[r2SCAN] cubic ordered Hf₀.₂₅Ti₀.₇₅C [#221]: conventional cell volume (8 atoms) = 86.32 Å³
[HSE06] monoclinic Co₂LiO₃ [#12]: volume of the unit cell (Z = 4) = 204.7 Å³, volume per atom = 8.530 Å³
[vdW-DF2] 2H-ZnS: cell volume (Z = 2) = 88.83 Å³
[r2SCAN] monoclinic ZnCu₂SiTe₂S₂ [#5]: volume of the unit cell = 352.3 Å³, number of atoms in the cell = 16
[HSE06] monoclinic Mo₃BaO₁₀ [#14]: unit-cell volume (56 atoms) = 795.8 Å³
[PET-OMat-S (machine-learned potential)] monoclinic ZnCdMg₂S₄ [#6]: unit cell volume = 184.7 Å³, number of formula units Z = 1
[PET-MAD-S 1.6 (machine-learned potential)] orthorhombic GaAl₃As₃Bi [#25]: unit cell volume = 200.1 Å³, number of formula units Z = 1
[r2SCAN] Zn4Hg3Se3Te4 [R3m]: cell volume (hexagonal axes, Z = 3) = 1213 Å³
[optB88-vdW] Hf3SnH [Pm-3m]: volume of the conventional unit cell (Z = 1) = 88.22 Å³
[r2SCANh] CaC2-III [C2/m]: volume of the unit cell = 193.8 Å³, number of atoms in the cell = 12
[optB88-vdW] cubic GaCa₃O [#221]: unit cell volume = 107.8 Å³, number of formula units Z = 1, volume per atom = 21.55 Å³
[PBE+U] NaFeHf2F11 [C2/m]: cell volume (30 atoms) = 442.2 Å³, volume per atom = 14.74 Å³